Simulation summary

r²SCAN gives LiAg4Au4 (space group I4/mmm) an enthalpy of formation of -0.18 eV per atom.
DFT-LDA predicts that AgAlO₈SSe (space group C2/m) (C2/m order with 100% unlike pairs) (remark: doubtful: it includes the strain energy of another functional's geometry) has an enthalpy of formation of -1.42 eV per atom.
r2SCAN+U gives CeF₆KRb₂ (space group P2₁/c) an enthalpy of formation of -3.54 eV per atom.
SOGGA gives FePt₂Zn (space group P4/mmm) an enthalpy of formation of -0.38 eV per atom.
vdW-DF-cx gives Cu2MnAl Heusler alloy (space group Fm-3m) an enthalpy of formation of -0.11 eV per atom.
rMS-RPBEl gives Au₂CuSn₃ (space group R3̄c) (remark: doubtful: it includes the strain energy of another functional's geometry) an enthalpy of formation of -0.19 eV per atom.
GGA-PBEsol gives Al₆RuTi (space group P4/mmm) an enthalpy of formation of -0.36 eV per atom.
r²SCAN gives AlGaIn₂Zr₄ (space group Cmmm) (1 + 1 superlattice) an enthalpy of formation of -0.45 eV per atom.
HSE06+D3 predicts that AuF₄₈N₈O₁₆P₇ (space group Cmmm) has an enthalpy of formation of -1.75 eV per atom.
r²SCAN predicts that Pt₃SiY₄ (space group Pmm2) has an enthalpy of formation of -1.22 eV per atom.
GGA-PBEsol predicts that BCo₂Zn (space group C2/m) has an enthalpy of formation of -0.25 eV per atom.
r²SCAN gives Mo₈V (space group I4/mmm) an enthalpy of formation of -0.05 eV per atom.
GGA-PBEsol gives Ga₅Sb₃Se₃ (space group Pmm2) an enthalpy of formation of -0.28 eV per atom.
r²SCAN gives RhNiCu2 (space group Fm-3m) an enthalpy of formation of 0.14 eV per atom.
MS0 predicts that In3B2As5 (space group Imm2) has an enthalpy of formation of 0.02 eV per atom.
GGA-PBEsol gives spinel cadmium chromium selenide (space group Fd3̄m) an enthalpy of formation of -0.50 eV per atom.
SCAN gives MgNaSb (space group P4/nmm) (remark: doubtful: it includes the strain energy of another functional's geometry) an enthalpy of formation of -0.58 eV per atom.
PET-OMat-S (machine-learned potential) gives As₄In₅Sb (space group I4/mmm) an enthalpy of formation of 0.00 eV per atom.
MS-PBEl gives Ag₂Mg₃Rh (space group P4/mmm) an enthalpy of formation of -0.36 eV per atom.
MACE-MPA-0 (machine-learned potential) predicts that Ba4Sr6PdPt (space group Pmmm) (1 + 1 superlattice) has an enthalpy of formation of -0.29 eV per atom.
HSEsol predicts that AlCsFO₄P (space group P3) has an enthalpy of formation of -2.87 eV per atom.
r²SCAN predicts that Li2NiSn3O8 (space group R-3m) has an enthalpy of formation of -1.84 eV per atom.
r²SCAN predicts that Ga₆PdSr (space group P4/mmm) has an enthalpy of formation of -0.49 eV per atom.
r2SCAN+U predicts that MnO₄Sb (space group Pbcn) has an enthalpy of formation of -1.82 eV per atom.
MS0 predicts that Zr2P2O (space group C2/m) (remark: doubtful: it includes the strain energy of another functional's geometry) has an enthalpy of formation of -1.76 eV per atom.
r2SCAN+rVV10 predicts that Rb4BeBr6 (space group Cm) has an enthalpy of formation of -1.75 eV per atom.
SCAN gives PbRhS (space group P2₁/c) an enthalpy of formation of -0.48 eV per atom.
r2SCAN+rVV10 predicts that Na₂C₆O₄Br₂·4H₂O (space group P1̄) has an enthalpy of formation of -0.90 eV per atom.
MS-PBEl gives CaO₂Y₂ (space group I4/mmm) (remark: doubtful: it includes the strain energy of another functional's geometry) an enthalpy of formation of -2.35 eV per atom.
DFT-LDA predicts that Ca₆HfO₈ (space group Fm3̄m) (remark: doubtful: it includes the strain energy of another functional's geometry) has an enthalpy of formation of -3.43 eV per atom.
r2SCAN+U gives CaFeSn2O6 (space group P42/nmc) an enthalpy of formation of -2.17 eV per atom.
r²SCAN predicts that a randomly mixed alloy of YNiBi₀.₅₁₄Sb₀.₄₈₆ (space group F4̄3m) has an enthalpy of formation of -0.87 eV per atom.